{"compound": "C8H8BrNO4S", "space_group": "P-1", "method": "r²SCAN+rVV10", "electrons per atom (filled shells, C 2p)": 2.7, "band centre from the valence band top (filled shells, C 2p) [eV]": -4.80, "electrons per atom (filled shells, H 1s)": 0.6, "band centre from the valence band top (filled shells, H 1s) [eV]": -5.95, "electrons per atom (filled shells, O 2p)": 4.7, "band centre from the valence band top (filled shells, O 2p) [eV]": -3.70}